DFT results

LiBeP (No. 194) | TPSS | DOS within ~0.2 eV of EF: 0.049 states/eV per atom
TiSnTaSe₆ (No. 156) | DFT-r2SCAN | DOS within ~0.2 eV of EF: 0.329 states/eV per atom
Ni₂CuSn₄ (No. 166), (0001)-plane biaxial strain: +2% | optB88-vdW | DOS within ~0.2 eV of EF: 0.390 states/eV per atom
Nb₃Ta₂Mo₄ (No. 164) | DFT-HSE06 (remark: doubtful) | DOS within ~0.2 eV of EF: 0.599 states/eV per atom